When hexagonal AsNiSc (P6̄2m, No. 189) is calculated with r²SCAN, the shear modulus G is 70.1 GPa and the Young modulus is 179 GPa.
We ran r²SCAN on Lu2Ni3B6 (Cmmm) and found that its shear modulus G is 151 GPa and its Young modulus is 364 GPa.
When tetragonal Cd₂TlZr (P4/mmm, No. 123) is calculated with r²SCAN, the shear modulus G is 45 GPa and the Young modulus is 114 GPa.
We ran r2SCAN+rVV10 on UO2(OH)2 (Cmce) and found that its shear modulus G is 29 GPa and its Young modulus is 77 GPa.
When SrCr(BO3)2 (R-3) is calculated with r2SCAN+rVV10, the shear modulus G is 54 GPa and the Young modulus is 143 GPa.
When witherite (barium carbonate) (Pnma, No. 62) is calculated with r²SCAN, the shear modulus G is 23 GPa and the Young modulus is 61 GPa.
We ran r2SCAN+U on monoclinic H₂Mn₃O₆ (C2, No. 5) and found that its shear modulus G is 84 GPa and its Young modulus is 213 GPa.
When rhombohedral GdRh₃ (R3̄m, No. 166) is calculated with r²SCAN, the shear modulus G is 55 GPa and the Young modulus is 149 GPa.